| formula | space group | method | net spin moment (with spin-orbit coupling) [μB per formula unit] |
|---|---|---|---|
| W3O7(PO4) | P2_12_12_1 | r²SCAN+U | 0.91 |
| Sc5Au | C2/m | DFT (r2SCAN) | 1.82 |